Q: What does r2SCAN+rVV10 give for Se (space group Cc, No. 9)?
A: The formation energy relative to the convex hull is 102 meV per atom, the cohesive energy of the solid is 2.60 eV atom⁻¹ and the theoretical density is 3.78 g/cc.
Measurements on Se (P3121) find a cohesive energy of 227.2 kJ/mol (sublimation enthalpy to atoms). Measurements on Se (hexagonal-rhombohedral, gray, P3121) find a density of 4.8 g/cm³.

Q: What does r2SCAN+rVV10 give for AgGe2TeSe2 (space group Cmc21)?
A: The n(Ag 4d) per atom summed over filled states is 9.9, the centre of gravity of the occupied Ag 4d states with respect to the Fermi energy is -3.73 eV, the n(Ge 4s) per atom summed over filled states is 1.7, the centre of gravity of the occupied Ge 4s states with respect to the Fermi energy is -7.29 eV, the n(Ge 4p) per atom summed over filled states is 2.2 and the n(Te 5s) per atom summed over filled states is 1.8.

Task: estimate the DFT (r2SCAN) result for Fr2YbF4 (space group I4/mmm, No. 139).
Answer: magnetization 0.010 T

Q: What does DFT (r2SCAN) give for CaLa2Ni9 (space group R3m, No. 160)?
A: The local magnetic moment on Ca is -0.04 Bohr magnetons.

Q: What does r2SCAN+U give for Sr4CoMn2O9 (space group P1)?
A: The avg. Bader vol. (Sr) is 16.0 Å3, the avg. Bader vol. (Co) is 11.2 Å3, the avg. Bader vol. (Mn) is 6.5 Å3 and the avg. Bader vol. (O) is 13.2 Å3.

Q: What does r2SCAN+rVV10 with HSE06 band edges give for Li_i in ZrS2 (space group R-3m, No. 166) (in the growth that favours it most)?
A: The formation energy for EF in the middle of the band gap is -0.82 eV.

Q: What does hybrid DFT (HSE06) give for Na3OI (space group Pm-3m, No. 221)?
A: The calculated energy band gap is 3.4 eV.

Q: What does r2SCAN+rVV10 give for ordered BiSb0.5As0.5 (space group R3m, No. 160)?
A: The L* (CIELAB colour) is 81, the colour parameter a* is -2, the b* coordinate in CIELAB colour space is -4 and the CIELAB chroma C* is 4.

Task: estimate the DFT (r2SCAN) result for Y3Ni3Al (space group Cmcm, No. 63).
Answer: Vzz at the Al nucleus 1.98 ×10²¹ V/m², EFG asymmetry parameter η at the Al site 0.70, magnitude of CQ(Al) 7.01 MHz and Al NQR frequency ν_NQR (highest line) 1.95 MHz

Task: estimate the r2SCAN+rVV10 result for Ca3Rh (space group Cmcm, No. 63).
Answer: ε2^inter(3 eV) 6.5 and ε2^inter(5 eV) 2.6

Q: What does DFT (r2SCAN) give for La3Ga3Al2 (space group Cmcm, No. 63)?
A: The volume is 26 Å^3/atom.

Task: estimate the r2SCAN+rVV10 result for VOI (space group Pmmn, No. 59).
Answer: enthalpy of formation -1.7 eV atom⁻¹

Q: What does r2SCAN+U give for Sr2NiNbO6 (space group I4/m, No. 87)?
A: The theoretical density is 5.82 g/cc.

Q: What does HSE06+SOC give for negative charge carriers (e⁻) in SbO2 (space group Pnna, No. 52)?
A: The largest ratio of power factor to scattering time at 300 K is 7.0 ×10¹⁰ W/(m K² s), the largest ratio of power factor to scattering time at 600 K is 17 ×10¹⁰ W/(m K² s) and the largest ratio of power factor to scattering time at 900 K is 27 ×10¹⁰ W/(m K² s).

Q: What does DFT (r2SCAN) give for Fe2Pt9Ag (space group P4/mmm, No. 123)?
A: The volume is 15 Å^3/atom.

Q: What does DFT (r2SCAN) give for NbPd2 (space group Immm, No. 71)?
A: The lattice constant a is 2.827 Å, the b-axis lattice constant is 3.928 Å, the cell parameter along the c axis is 8.415 Å, the theoretical density is 10.87 g/cc and the mean nearest-neighbour distance is 2.795 Å.

Task: estimate the DFT (r2SCAN) result for CuAu-ordered GaAs0.5P0.5 (remark: no self-trapped carrier was found).
Answer: energy gain upon hole self-trapping 0.00 eV

Q: What does r2SCAN+rVV10 shifted to the HSE06 gap give for C26H39Cl2N2O4Sc (space group C2, No. 5)?
A: The absorption threshold for vertical transitions at α = 1 μm⁻¹ is 4.43 eV, the calculated optical absorption onset relative to Eg is 0.17 eV, the absorption threshold for vertical transitions at α = 10 μm⁻¹ is 4.48 eV, the coefficient of direct absorption for 589 nm light is 0.00 per μm and the η_max of an ideal 0.5 μm thick solar cell (direct transitions only) is 0.0 %.

Task: estimate the TPSS result for Ca2LaAg2Al7 (space group R-3m, No. 166) (remark: doubtful: it includes the strain energy of another functional's geometry).
Answer: enthalpy of formation -0.4 eV atom⁻¹

Task: estimate the DFT (r2SCAN) result for DyPtAs (space group P63/mmc, No. 194).
Answer: electron–phonon coupling constant λ 0.33, relative contribution of the three lowest phonon branches to λ 32 %, critical temperature for superconductivity with the 4f electrons treated as nonmagnetic 0.00 K, superconducting transition temperature from an anisotropic calculation without 4f moments 0.00 K, electronic heat capacity coefficient renormalised by electron-phonon coupling 2.1 mJ/(K² mol of formula units) and density of states at the Fermi level for both spins 0.22 per eV per atom

Task: estimate the DFT (r2SCAN) result for Ba3MgSi2 (space group Ibam, No. 72) (remark: without LO-TO splitting).
Answer: highest Γ-point phonon frequency 239 1/cm

Q: What does DFT (r2SCAN) give for ordered Ge0.4375Si0.5625 (space group P1, No. 1)?
A: The single-crystal elastic constant C24 is 0.0 GPa, the single-crystal elastic constant C25 is 0.1 GPa, the single-crystal elastic constant C26 is 0.0 GPa, the single-crystal elastic constant C34 is 0.1 GPa, the single-crystal elastic constant C35 is 0.1 GPa and the single-crystal elastic constant C36 is 0.0 GPa.

Task: estimate the DFT (r2SCAN) result for TlRhF4 (space group C2/c, No. 15).
Answer: modulus of rigidity 19.8 GPa, Young's modulus E 52.4 GPa, ν 0.32, theoretical density 7.15 g/cc, K 48.6 GPa and universal anisotropy 4.6

Task: estimate the DFT (r2SCAN) result for ZrPt9Al2 (space group P4/mmm, No. 123).
Answer: dNN(Pt–Al) 2.72 Å, first-neighbor distance r(Pt–Pt) 2.75 Å and dNN(Zr–Pt) 2.79 Å

Q: What does r2SCAN+U give for orthorhombic ErCoO3 (at 600 K)?
A: The median mean free path of heat-carrying phonons is 33 nm, the median group velocity of heat-carrying phonons is 3.1 km/s and the median relaxation time τ of the heat carriers is 8.2 ps.

Task: estimate the r2SCAN+U result for CuCrTaO6 (space group P42nm).
Answer: dNN(Cr–O) 1.87 Å, dNN(Cu–O) 1.95 Å and dNN(Ta–O) 1.95 Å

Task: estimate the DFT (r2SCAN) result for WRuB4 (space group P-6m2, No. 187).
Answer: bandwidth of hyperbolic dispersion 0.00 eV and mean imaginary dielectric constant ε₂ due to interband transitions at wavelengths of 800 to 2500 nm 27

Q: What does r2SCAN+U give for BaNi2TiO6 (space group Cmc21)?
A: The net magnetic moment μ is 0.0 μB/atom.

Q: What does DFT (r2SCAN) give for CaMgSi (space group F-43m)?
A: The net magnetic moment μ is 0.0 μB/atom.

Task: estimate the DFT (r2SCAN) result for La2Pt4In3 (space group Cmce, No. 64).
Answer: n(In 5s) per atom summed over filled states 1.1, centre of gravity of the occupied In 5s states with respect to the Fermi energy -6.28 eV, n(In 5p) per atom summed over filled states 2.1 and centre of gravity of the occupied In 5p states with respect to the Fermi energy -3.34 eV

Task: estimate the hybrid DFT (HSE06) result for Ta_W–Va_W in tungstenite (WS2) (space group P63/mmc, No. 194) (remark: Ta_W–v_W(-3) may not be converged; another spin is within 0.1 eV).
Answer: net spin magnetic moment ms at defect charge -3 0 Bohr magnetons

Q: What does DFT (r2SCAN) give for Sr6BiAl(BO3)6 (space group R-3, No. 148)?
A: The Vzz at the Sr nucleus is -6.75 ×10²¹ V/m², the EFG asymmetry parameter η at the Sr site is 0.57, the magnitude of CQ(Sr) is 49.7 MHz, the Sr NQR frequency ν_NQR (highest line) is 8.07 MHz, the Vzz at the Bi nucleus is -7.69 ×10²¹ V/m² and the EFG asymmetry parameter η at the Bi site is 0.00.